First-principles data

K5CoPoO2 (space group P4/mmm, #123) | r²SCAN+rVV10 | unit cell volume: 258.9 Å³ | number of atoms in the cell: 9
Li3BP2O8 (space group P-1, #2) | DFT-r2SCAN | volume of the conventional unit cell: 278.9 Å³ | number of atoms in the cell: 28
GaAl2AsP2 (space group Imm2) | PBE+D3 | cell volume V: 258.2 Å³ | number of atoms in the cell: 12
GeSi2O6 (space group C2, #5) | PET-MAD-S 1.6 (machine-learned potential) | unit cell volume (Z = 2): 233.9 Å³
Ca2Pb4Te2Se3S (space group Pmmm) | DFT-HSE06 | cell volume V: 359.5 Å³ | number of atoms in the cell: 12
Li2CaGeO4 (space group I-42m) | rigid-ion Morse (force field) | unit-cell volume (16 atoms): 176.6 Å³ | volume per atom: 11.04 Å³
Mg2Cd2Se3Te (space group R3m) | DFT-PBEsol | volume of the conventional unit cell (hexagonal axes, 24 atoms): 687.4 Å³ | volume per atom: 28.64 Å³
CoPt6Cu5 (space group Immm, #71) | DFT-r2SCAN | conventional cell volume (24 atoms): 324.0 Å³
K2Cd2SnTe4 (space group C2/m) | DFT (LDA) | cell volume V (18 atoms): 584.8 Å³
CsKSe (space group P4/nmm, #129) | sX-LDA | unit-cell volume: 220.7 Å³ | number of formula units Z: 2 | volume per atom: 36.78 Å³
ordered Sn0.5Ge0.5S (space group Cmc21, #36) | rev-vdW-DF2 | cell volume (16 atoms): 371.7 Å³
Mg2NiSi (space group P63/mmc, #194) | DFT-r2SCAN | unit cell volume: 128.7 Å³ | number of formula units Z: 2
BaAgAlGa2 (space group Imm2, #44) | DFT-r2SCAN | unit cell volume: 229.3 Å³ | number of formula units Z: 2
hcp Ni (space group P63/mmc) | DFT-r2SCAN | unit-cell volume: 21.13 Å³ | number of atoms in the cell: 2
Mg4GaSn3 (space group P4/mmm, #123) | DFT-r2SCAN | conventional cell volume (Z = 1): 178.5 Å³
lead diselenide (PbSe2) (space group I4/mcm, #140) | PET-OMAD-S (machine-learned potential) | unit-cell volume (Z = 4): 314.5 Å³
YV6Ge6 (space group P6/mmm, #191) | DFT-r2SCAN | unit-cell volume (Z = 1): 199.3 Å³
YIrAs (space group I41md, #109) | PET-MAD-S 1.6 (machine-learned potential) | unit-cell volume (Z = 4): 241.8 Å³
LuO2 (space group C2/m, #12) | DFT-PBEsol | conventional cell volume (12 atoms): 143.4 Å³
Sn5TeSe4 (space group I4, #79) | r²SCAN+rVV10 | cell volume: 565.0 Å³ | number of formula units Z: 2 | volume per atom: 28.25 Å³
Mn3Pb (space group Fm-3m, #225) | MACE-MPA-0 (machine-learned potential) (remark: not the ground state) | unit cell volume (16 atoms): 248.6 Å³
calcite LuBO3 (space group R-3c) | DFT-PBE | conventional cell volume (hexagonal axes, 30 atoms): 348.0 Å³ | volume per atom: 11.60 Å³
Mn9Co2Pt (space group P-3m1, #164) | PET-OMat-S (machine-learned potential) | cell volume V: 142.3 Å³ | number of formula units Z: 1
ZrRu2Si2 (space group I4/mmm, #139) | MACE-MPA-0 (machine-learned potential) | unit cell volume (Z = 2): 158.2 Å³ | volume per atom: 15.82 Å³
WMoTiC3 (space group P-6) | BEEF-vdW | unit cell volume (6 atoms): 63.52 Å³
TaC (space group I4/mmm) | DFT-PBE | cell volume: 44.92 Å³ | number of atoms in the cell: 4
Ca2NiPd3Ge4 (space group P-4m2, #115) | DFT-r2SCAN | volume of the conventional unit cell (Z = 1): 182.5 Å³
silicon pyrophosphate (SiP2O7) (space group P-1, #2) | DFT-r2SCAN | volume of the unit cell (20 atoms): 203.6 Å³
CeHBr (space group R-3m, #166) | r²SCAN+rVV10 | conventional cell volume (hexagonal axes, Z = 6): 421.2 Å³
Ba2SmMgN3 (space group C2/m, #12) | r²SCAN+rVV10 | unit cell volume (28 atoms): 587.4 Å³ | volume per atom: 20.98 Å³
Ba2LaNbO6 (space group C2/m, #12) | DFT-PBEsol | unit-cell volume (20 atoms): 318.7 Å³
xenotime ytterbium phosphate | DFT-r2SCAN | volume of the unit cell: 277.9 Å³ | number of atoms in the cell: 24